formula & space group & system & functional & remark & result \\
\hline
FeSi-structured CoSi(110)–Os(0001) interface & - & - & r2SCAN+rVV10 & - & interface separation energy 4.25 J/m2; adhesion work (no more than twice the surface energy of the metal) 4.25 J/m2; wetting angle 80 deg; interface spacing 1.73 Å \\
Eu1 H6 K1 Mn1 & F$\bar{4}$3m & - & DFT (r2SCAN) & - & splitting between the top valence band and the next same-spin band 0.00 eV; E$_{VBM}$ − E$_{VBM}$(opposite spin) 1.56 eV \\
Al1 Cu4 Ga1 Ti2 & P4/mmm & - & DFT (r2SCAN) & - & atomic volume 13.3 Å^3/atom \\
Ca4Ta2O9 & P21/c & - & DFT (r2SCAN) & - & electron effective mass m$_{e}$* at 15° from a 1.0 m_0; m$_{e}$*[010] 1.6 m_0; electron mass 15° off the ab-plane normal 1.9 m_0 \\
Ag2 In1 Mg2 Sr1 & P$\bar{3}$m1 & - & DFT (r2SCAN) & - & elastic tensor component C$_{11}$ 85.5 GPa; elastic tensor component C$_{12}$ 36.2 GPa; elastic tensor component C$_{13}$ 27.4 GPa; elastic tensor component C$_{33}$ 44.1 GPa; elastic tensor component C$_{44}$ 20.2 GPa; elastic tensor component C$_{14}$ 6.7 GPa \\
Rh2IrZn8 & Immm & - & DFT (r2SCAN) & - & ε″ (interband, 3 eV) 10; ε″ (interband, 5 eV) 9.8 \\
Ag1 Au1 B2 Pt6 & P6/mmm & - & DFT (r2SCAN) & - & electronic density of states at the Fermi level N(E$_{F}$) 0.35 per eV per atom \\
antimony thiophosphate (SbPS$_{4}$) & P$\bar{1}$ & S self-interstitial, Δμ at the growth limit of lowest defect ΔH$_{f}$ & r2SCAN+rVV10 with HSE06 band edges & - & formation energy with the Fermi level at midgap 0.98 eV \\
Au1 Ba4 Te3 & Pmmm & - & r2SCAN+rVV10 & - & shortest Ba–Au bond length 3.42 Å; shortest Ba–Te bond length 3.46 Å \\
Cl4 Lu1 Na1 & Pbcn & - & r2SCAN+rVV10 & - & high-frequency edge of the phonon DOS 305 cm^-1; highest LO phonon frequency at Γ 305 cm^-1; phonon band center 152 cm^-1; Debye temperature from the mean phonon frequency 292 K; largest phonon band gap 0 cm^-1; vibrational zero-point energy 28.3 meV/atom \\
CsYbCl3 & Pm-3m & - & r2SCAN+rVV10 & - & shear modulus G 17.9 GPa; Young's modulus 45.0 GPa; lateral contraction ratio ν 0.26; crystal density 4.44 g/cm³; bulk modulus B 30.8 GPa; universal anisotropy index (5G_V/G$_{R}$ + K$_{V}$/K$_{R}$ − 6) 1.2 \\
C$_{12}$H$_{16}$FNO$_{4}$ & P$\bar{1}$ & - & r2SCAN+rVV10 & - & energy above the convex hull 223 meV/atom; cohesion energy 4.68 eV per atom; crystal density 1.50 g/cm³ \\
As1 Ni2 P1 Rh2 & P4mm & - & MS-PBEl & - & DOS near E$_{F}$ (about ±0.2 eV) 0.137 states/eV per atom \\
F9 Fe3 Tl1 & Amm2 & - & r2SCAN+U & - & shortest Fe–F bond length 1.88 Å; shortest Tl–F bond length 2.79 Å \\
Ba2 O6 Ti1 Zr1 & Fm$\bar{3}$m & - & DFT (r2SCAN) & - & shear modulus G 108 GPa; Young's modulus 267 GPa; lateral contraction ratio ν 0.24; crystal density 6.16 g/cm³; bulk modulus B 172 GPa; universal anisotropy index (5G_V/G$_{R}$ + K$_{V}$/K$_{R}$ − 6) 0.00 \\
Br2 Se2 Zr1 & P$\bar{1}$ & - & r2SCAN+rVV10 shifted to the HSE06 gap & - & index of refraction at 589 nm for light polarized 44° from the c-axis 2.66; refractive index at 589 nm in a direction 44° from the a axis 2.73; real part of the refractive index at 589 nm with the electric field 26° off the b axis 2.76 \\
Tutton's salt Cs$_{2}$Mn(SO$_{4}$)$_{2}$·6H$_{2}$O & - & (0 1 0) surface, outermost layer O, subsurface OH, from the bulk band edges & r2SCAN+U & - & valence band maximum below the vacuum level 5.70 eV \\
trigonal Nd$_{2}$O$_{2}$S(0001)/tetragonal Ca$_{4}$As$_{2}$O(101) heterostructure & - & - & r2SCAN+rVV10 with HSE06 band edges & 4f levels left out & VBM of the film relative to the substrate -1.90 eV; CBM of the film relative to the substrate 0.13 eV \\
Ag2GeTe3 & Cc & holes & r2SCAN+SOC & The undoped crystal's own electrons and holes change the coefficient by 10 μV/K or more up to 10¹⁹ per cm³ at 300 K, up to 10¹⁹ at 600 K and up to 10²⁰ at 900 K, and the second set's often at heavier doping and lower temperature too. Those values, of which some even have their sign reversed, hang on the gap, and on giving electrons and holes the same relaxation time. r2SCAN usually makes a gap too narrow. HSE06 gives these bands a gap of 0.27 eV & peak thermoelectric power factor per relaxation time at 300 K for a thermopower magnitude of 100 μV/K or more 5.5 ×10¹⁰ W/(m K² s) \\
cubic LiCl(100)/tetragonal SrHCl(001) & - & - & r2SCAN+rVV10 & - & work of separation per unit area 0.179 J/m2; shortest interfacial contact distance 3.09 Å; interface dipole (ID) -0.0675 eV \\
amorphous FeCoTa (atomic ratio Fe:Co:Ta = 51:35:14) & - & - & DFT (r2SCAN) & a learned potential made the glass; some cells are partly ordered & specific heat capacity in the harmonic approximation at 100 K 0.191 J/(g K); specific heat capacity in the harmonic approximation at 150 K 0.252 J/(g K); specific heat capacity in the harmonic approximation at 200 K 0.283 J/(g K); specific heat capacity in the harmonic approximation at 250 K 0.299 J/(g K); specific heat capacity in the harmonic approximation at 300 K 0.309 J/(g K); specific heat capacity in the harmonic approximation at 400 K 0.319 J/(g K) \\
barium thioaluminate (BaAl$_{2}$S$_{4}$) & Cccm & - & r2SCAN+rVV10 & - & atomic volume 25.3 Å^3/atom \\
Al1 Er2 Ni2 & Immm & - & SevenNet-l3i5 (machine-learned potential) & - & E$_{form}$ -0.60 eV per atom \\
Ba1 La1 Si2 Zn2 & P$\bar{3}$m1 & - & DFT-PBEsol & - & minimum optical phonon frequency ω$_{min}$ at the Γ point (imaginary modes negative) 72.69 cm^-1; phonon-induced electrical resistivity parallel to the basal plane at 300 K 59.59 μΩ cm; ρ$_{ph}$(300 K) along c 205.9 μΩ cm; λ 0.482; electron MFP at 300 K 3.009 nm \\